formula & symmetry & case & method & remark & result \\
\hline
Li$_2$CdPuCl$_8$ & P2/m, #10 & - & HSE06 hybrid DFT & - & calculated bandgap energy 2.15 eV \\
Sr2Pd4InSn & P-3m1 & - & r2SCAN meta-GGA & - & elastic stiffness C11 132 GPa; elastic stiffness C12 59.2 GPa; elastic stiffness C13 23.7 GPa; elastic stiffness C33 60.2 GPa; elastic stiffness C44 16.5 GPa; elastic stiffness C14 0.6 GPa \\
TaPt$_9$In$_2$ & P4/mmm, #123 & $\mathrm{V_{Pt}}^{0}$ defect, Wyckoff 2e, x = 0, y = 0.5, z = 0.5, platinum-rich growth conditions & r2SCAN meta-GGA & - & E$_f$ (unrelaxed) 1.34 eV; net magnetic moment change Δμ 0.0 μ_B \\
K$_3$Bi$_2$PuTe$_6$ & C2/m, #12 & - & HSE06 hybrid DFT & - & calculated bandgap energy 2.28 eV \\
SeO2 & P212121 & - & r2SCAN+rVV10 & without LO-TO splitting & highest-frequency Γ mode without LO–TO splitting 969 cm^-1 \\
KNbSBr$_4$ & C2, #5 & (100) surface plane & band alignment (HSE06, as a correction to r2SCAN+rVV10) & - & min(CBO, VBO) with respect to rutile TiO$_2$ (HSE06) -0.77 eV; HSE06 hole injection barrier from rutile TiO$_2$ -0.77 eV; HSE06 electron injection barrier from rutile TiO$_2$ at the most stable facet -0.11 eV \\
Ni$_2$Mn$_3$O$_8$ & P$\bar{1}$, #2 & - & r2SCAN meta-GGA & - & max. atomic moment 2.44 μ_B; J$_s$ 0.47 T; energy gain of the FM state over the most stable alternative spin configuration -89 meV per magnetic atom \\
Zn2PdO4 & Imma & - & r2SCAN meta-GGA & - & root mean square displacement (RMSD) of Zn along the crystallographic a axis at 298 K 0.085 Å; RMS atomic displacement (Zn, b axis, 298 K) 0.075 Å; Zn c-axis RMS displacement at 298 K 0.082 Å; root mean square displacement (RMSD) of Pd along the crystallographic a axis at 298 K 0.060 Å; RMS atomic displacement (Pd, b axis, 298 K) 0.052 Å; Pd c-axis RMS displacement at 298 K 0.057 Å \\